First-principles data

Formula; Symmetry; Method; Result
Hf2SiZn; P21/m; r2SCAN meta-GGA; "states at the Fermi level per eV per atom of its element (Hf 5d) 0.86; states at the Fermi level per eV per atom of its element (Zn 3d) 0.028; states at the Fermi level per eV per atom of its element (Si 3p) 0.085"
InPd4TiZn2; P4/mmm; r2SCAN meta-GGA; "states at the Fermi level per eV per atom of its element (Ti 3d) 1.52; states at the Fermi level per eV per atom of its element (Pd 4d) 0.23; states at the Fermi level per eV per atom of its element (Zn 3d) 0.006; states at the Fermi level per eV per atom of its element (In 5s) 0.073; states at the Fermi level per eV per atom of its element (In 5p) 0.38"